First-principles data

[PBEsol] L10 PtV: volume of the unit cell = 27.68 Å³, number of formula units Z = 1
[r²SCAN] Na4Zr2Ge3O12 [R-3c]: volume of the unit cell (hexagonal axes, 126 atoms) = 1744 Å³
[LAK] ordered AlP₀.₆As₀.₄ [I-4m2, No. 119]: volume of the conventional unit cell (20 atoms) = 436.5 Å³
[r²SCAN] Al₄Fe₃Mn [P4/mmm, No. 123]: cell volume V (8 atoms) = 104.0 Å³
[r²SCAN] Cu₃Ir [Pmmn, No. 59]: cell volume V = 99.12 Å³, number of formula units Z = 2, volume per atom = 12.39 Å³
[PET-MAD-S 1.6 (machine-learned potential)] GaNb₂C [R3m, No. 160]: conventional cell volume (hexagonal axes) = 173.2 Å³, number of formula units Z = 3, volume per atom = 14.43 Å³
[LDA] NiSi [Pmmn, No. 59]: unit-cell volume (4 atoms) = 43.64 Å³, volume per atom = 10.91 Å³
[HISS+SOC] Au₂SrO₄ [I4₁/a, No. 88]: conventional cell volume (Z = 4) = 386.9 Å³
[r²SCAN] Au₄Fr₄Se₃S [Imm2, No. 44]: conventional cell volume = 910.9 Å³, number of atoms in the cell = 24
[r2SCAN+D3(BJ)] Ca₂SCl₂ [P-3m1, No. 164]: unit-cell volume (5 atoms) = 126.9 Å³
[r²SCAN] Al₄NiCoIr₂ [P4mm, No. 99]: unit cell volume (8 atoms) = 100.5 Å³
[r²SCAN] olivine-type Cd₂GeO₄ [Pnma, No. 62]: cell volume = 385.6 Å³, number of atoms in the cell = 28
[PET-OMat-S (machine-learned potential)] YBaGe₂ [Cmcm, No. 63]: volume of the unit cell = 450.5 Å³, number of atoms in the cell = 16
[vdW-DF-C09] Ge₂SbScS₅ [P3m1, No. 156]: unit cell volume (Z = 1) = 190.1 Å³
[r2SCAN+rVV10] SnCs₂SeS₂ [C2/m, No. 12]: volume of the unit cell (Z = 4) = 881.0 Å³, volume per atom = 36.71 Å³
[r²SCAN] CsSb₂Se₄ [C2/m, No. 12]: unit cell volume (28 atoms) = 1079 Å³
[r²SCAN] Pt₂K₄S₂TeSe [Cm, No. 8]: unit cell volume (20 atoms) = 541.3 Å³
[MACE-MPA-0 (machine-learned potential)] Ag2CuRu [P4mm]: unit cell volume (4 atoms) = 61.47 Å³, volume per atom = 15.37 Å³
[r²SCAN] Mg₄CaGe₃ [P4/mmm, No. 123]: volume of the conventional unit cell (8 atoms) = 175.1 Å³
[r2SCAN+rVV10] chalcopyrite AlAgSe₂: unit-cell volume = 388.3 Å³, number of formula units Z = 4
[PET-OMat-S (machine-learned potential)] Ag2NiSn [Fm-3m]: unit-cell volume (Z = 4) = 277.3 Å³
[SCAN] Nb₂Ti₃C₂N₃ [R3m, No. 160]: volume of the unit cell (hexagonal axes) = 309.7 Å³, number of atoms in the cell = 30
[r²SCAN] NaGeBO₄ [I-4, No. 82]: unit-cell volume = 159.5 Å³, number of atoms in the cell = 14
[r2SCAN+U] Fe₂₃O₃₂ [P-4m2, No. 115]: cell volume (Z = 1) = 606.6 Å³